Calculations on silver tantalate (AgTaO$_{3}$) in No. 167 (300 K) with r2SCAN yield a constant-volume heat capacity of 2.82 MJ/(m³ K) and a 3rd-order/2nd-order force ratio in percent for thermal displacements with classical statistics of 15.